DFT results

Y2(CN2)NBr (space group Cmmm) by r²SCAN -> computed bandgap energy 2.19 eV
TaTe4 (space group P4/ncc), at a temperature of 300 K by r2SCAN+rVV10 -> median group speed of heat-carrying modes in the direction of poorest heat conduction 1.3 km s⁻¹, median lifetime of heat-carrying phonons along the direction of lowest thermal conductivity 30 ps
AlSiAsS (space group P3m1) by r2SCAN+rVV10 (remark: without LO-TO splitting) -> ω_max(Γ) 509 cm-1
LuMg2Ni (space group Cmcm) by r²SCAN -> net magnetic moment μ 0.00 μB per atom